Simulation summary

intermetallic TiVMoMn [F4̄3m] by DFT (r2SCAN) -> titanium 3d density of states at the Fermi energy per eV per titanium atom 1.10, vanadium 3d density of states at the Fermi energy per eV per vanadium atom 0.60, molybdenum 4d density of states at the Fermi energy per eV per molybdenum atom 0.45, manganese 3d density of states at the Fermi energy per eV per manganese atom 1.02
magnesium cadmium zinc sulfide MgCdZnS₃ [Imm2] by PET-MAD-S 1.6 (machine-learned potential) -> bulk elastic modulus 64 GPa
strontium manganese chloride SrMnCl₄ [I4₁/amd] by r²SCAN+U+rVV10 -> computed bandgap energy 4.88 eV
C15 CaAl₂ by DFT (r2SCAN) -> bulk elastic modulus 61 GPa; vs experimental value: bulk modulus 47 GPa
Rh (100)/ML phosphorene contact by r²SCAN+rVV10 (remark: the sheet didn't stay whole) -> work per unit area to rigidly separate the interface 5.632 J m-2, interlayer spacing at the contact 1.556 Å, work function Φ of the contact 5.211 eV, ΔE_vac on adding the sheet -1.096 eV
intermetallic Pd₆CuBi [P4/mmm] by DFT (r2SCAN) -> C11 187 GPa, C12 138 GPa, C13 148 GPa, C33 173 GPa, C44 59.0 GPa, C66 42.5 GPa
intermetallic CoCu₃Ni₄ [P4/mmm] by SevenNet-l3i5 (machine-learned potential) -> Voigt–Reuss–Hill shear modulus 66.39 GPa, VRH Young's modulus 176.2 GPa, elastic stiffness coefficient c11 306.5 GPa, elastic stiffness coefficient c12 65.24 GPa, elastic stiffness coefficient c13 142.0 GPa, elastic stiffness coefficient c33 215.2 GPa
ordered CdSnAs₀.₅P₁.₅ [C2], at 600 K by r²SCAN+rVV10 -> κ_L along a in a single 100 nm grain 2.5 W/m·K, b-axis lattice thermal conductivity of a single 100 nm grain 2.4 W/m·K, κ_L along c in a single 100 nm grain 2.5 W/m·K
CsTlTiO3 [Cmcm] by DFT (r2SCAN) -> DOS effective mass m_d* of the conduction band 1.7 m₀, effective density of states in the conduction band at 300 K 5.3e+19 cm^-3, splitting between the lowest and second-lowest conduction bands 0.61 eV, hole effective mass 2.3 m₀, density-of-states mass m_d* for holes 6.6 m₀, N_V (300 K) 4.2e+20 cm^-3
intermetallic Mo₃Pt₁₂Al [P4/mmm] by OFR2 -> electronic DOS in a window of about ±0.4 eV centered on the Fermi energy 0.858 states/eV per atom, DOS spin polarization near E_F 25.69 %, maximum local spin moment 1.526 μ_B
strontium magnesium bismuth antimonide Sr₂MgBiSb [Cmc2₁], H interstitial by hybrid DFT (HSE06) -> charge-state transition level (-/+) referenced to the VBM 0.39 eV, charge-state transition level (-/+) under the CBM 0.79 eV
ZnIn₂TeSe₃ [P1], N incorporated on the Se sublattice, site 1a at 0.39 0.92 0.26 by r²SCAN+rVV10 with HSE06 band edges (remark: further charges may be stable) -> ZPL position for electron capture by a center of charge 0 1.05 eV, Franck–Condon shift for electron capture at charge 0 0.36 eV, average phonon energy ⟨ħω⟩ for electron trapping at a defect of charge 0 23 meV, lower-bound Huang-Rhys factor for capture of an electron by the defect with charge 0 15.8, classical ΔE_b for nonradiative electron capture at charge 0 0.32 eV, peak photon energy emitted if electron capture by the 0 charge state is radiative 0.68 eV
hafnium zirconium nitride Hf₂Zr₂N₃ [C2/m] by r²SCAN, from the optical spectrum -> Drude plasma energy ħω_p 4.14 eV
Ag2CrTi2S6 [C2/m] by r²SCAN+SOC -> MAE per unit volume 0.0025 MJ/m³, E_MCA 0.0033 meV per magnetic atom
barium lanthanum titanium nitride BaLa₂TiN₄ [Cmcm] by DFT (r2SCAN) -> magnitude of C_Q(La) 4.44 MHz, max. NQR freq. (La) 0.879 MHz, EFG V_zz (Ti) 4.38 ×10²¹ V/m², quadrupole asymmetry parameter for titanium 0.24, magnitude of C_Q(Ti) 26.1 MHz, max. NQR freq. (Ti) 5.57 MHz
calcium zirconium oxide CaZr₅O₁₁ [Cmcm] by DFT (r2SCAN) -> magnetization M 0.00 μB/atom